Computed values

[r2SCAN meta-GGA] rhombohedral GdAlO2 [No. 166] (remark: the magnetic order is undecided): highest magnetic moment on any atom = 6.84 μB, μ0M = 0.00 T, absolute spin polarisation at the Fermi level = 0.00 %, energy change from FM to the most stable non-FM ordering = -3 meV per magnetic atom
[r2SCAN meta-GGA] cubic CaAu2In [No. 225], Cd substituting for Au, 1 in 16: a-axis length = 7.007 Å, mean dopant–neighbour distance over the 8 closest atoms = 3.114 Å, per-atom volume change ΔV/V0 = 0.898 %